Calculated properties

AcF7Pb2 (I4/mmm), temperature: 300 / PET-OMat, anharmonic (SCPH) (on a structure that the potential relaxed and DFT didn't) / static frequency of the softest supercell mode at room temperature from SCPH with an MLIP: -72 cm-1 / SCPH static frequency of the lowest cell-doubling phonon at room temperature with an MLIP: -71 cm-1 / static frequency of the lowest-lying zone-centre optic mode, provided it is polar, at room temperature by SCPH with a machine-learning interatomic potential: 34 cm-1 / SCPH anharmonicity score at room temperature computed with a machine-learned interatomic potential: 0.65